Simulation summary

crystal, symmetry, method, ΔE_H* (HSE06) [eV]
MnIn2I4(0 0 1) surface, I-42m, the study of adsorption in HSE06 (starting from r2SCAN's structures), 1.39